First-principles data

[r2SCAN] CaYRhPt (P4mm): energy above hull (E_hull) = 52 meV/atom, atomization energy per atom = 5.22 eV per atom, N(E_F) = 0.28 per eV per atom, bare Sommerfeld coefficient = 2.60 mJ/(mol K²), density ρ = 8.64 g/cc, heat of formation with spin-orbit effects included = -0.865 eV per atom
[r2SCAN] CrRh12Zn3 (P4/mmm): energy above hull (E_hull) = 62 meV/atom, atomization energy per atom = 4.71 eV per atom, N(E_F) = 0.99 per eV per atom, bare Sommerfeld coefficient = 37.3 mJ/(mol K²), density ρ = 11.31 g/cc
[r2SCAN] La2NiPt (P21/m): energy above hull (E_hull) = 6 meV/atom, atomization energy per atom = 5.31 eV per atom, N(E_F) = 0.78 per eV per atom, bare Sommerfeld coefficient = 7.36 mJ/(mol K²), density ρ = 9.15 g/cc, heat of formation with spin-orbit effects included = -0.751 eV per atom
[r2SCAN] Ru2Ir (Cm): energy above hull (E_hull) = 12 meV/atom, atomization energy per atom = 6.62 eV per atom, N(E_F) = 0.79 per eV per atom, bare Sommerfeld coefficient = 5.55 mJ/(mol K²), density ρ = 15.91 g/cc, heat of formation with spin-orbit effects included = -0.050 eV per atom
[r2SCAN] Sc2Pt2Ga3Al (Cm): energy above hull (E_hull) = 17 meV/atom, atomization energy per atom = 4.92 eV per atom, N(E_F) = 0.35 per eV per atom, bare Sommerfeld coefficient = 6.64 mJ/(mol K²), density ρ = 8.77 g/cc, heat of formation with spin-orbit effects included = -0.974 eV per atom
[r2SCAN] Ti8FeAg3 (P4/mmm): energy above hull (E_hull) = 11 meV/atom, atomization energy per atom = 4.29 eV per atom, N(E_F) = 0.52 per eV per atom, bare Sommerfeld coefficient = 14.6 mJ/(mol K²), density ρ = 6.46 g/cc
[r2SCAN] Ba2MgPd4Sb3 (P-4m2): energy above hull (E_hull) = 19 meV/atom, atomization energy per atom = 3.85 eV per atom, N(E_F) = 0.48 per eV per atom, bare Sommerfeld coefficient = 11.3 mJ/(mol K²), density ρ = 7.53 g/cc, heat of formation with spin-orbit effects included = -0.865 eV per atom
[r2SCAN+rVV10] MnNbS4 (P2/m): energy above hull (E_hull) = 81 meV/atom, atomization energy per atom = 4.70 eV per atom, N(E_F) = 0.34 per eV per atom, bare Sommerfeld coefficient = 4.86 mJ/(mol K²), density ρ = 3.85 g/cc
[r2SCAN] BaPt3GaSi (Cmcm): energy above hull (E_hull) = 77 meV/atom, atomization energy per atom = 5.28 eV per atom, N(E_F) = 0.30 per eV per atom, bare Sommerfeld coefficient = 4.20 mJ/(mol K²), density ρ = 10.26 g/cc, heat of formation with spin-orbit effects included = -0.805 eV per atom
[r2SCAN] BaB6 (Pm-3m): energy above hull (E_hull) = 0.0 meV/atom, atomization energy per atom = 6.10 eV per atom, N(E_F) = 0.01 per eV per atom, bare Sommerfeld coefficient = 0.14 mJ/(mol K²), density ρ = 4.32 g/cc [measured: density 4.39 g/cm³]
[r2SCAN] YAl3Ge3 (R-3): energy above hull (E_hull) = 0.0 meV/atom, atomization energy per atom = 4.14 eV per atom, N(E_F) = 0.11 per eV per atom, bare Sommerfeld coefficient = 1.82 mJ/(mol K²), density ρ = 4.20 g/cc
[r2SCAN] BaNi2P4 (I4/mmm): energy above hull (E_hull) = 0.0 meV/atom, atomization energy per atom = 4.31 eV per atom, N(E_F) = 0.37 per eV per atom, bare Sommerfeld coefficient = 6.09 mJ/(mol K²), density ρ = 5.12 g/cc